Calculated properties

- Pd₅SeZn [P4/mmm, #123]: r2SCAN states at the Fermi level 0.26 per eV per atom
- Pd₄Sc₃Sn₄ [Immm, #71]: r2SCAN states at the Fermi level 0.66 per eV per atom
- Fe₉Mo₂Nb [R-3m, #166]: r2SCAN states at the Fermi level 0.81 per eV per atom
- BaAu2Zn [R-3m]: r2SCAN states at the Fermi level 0.43 per eV per atom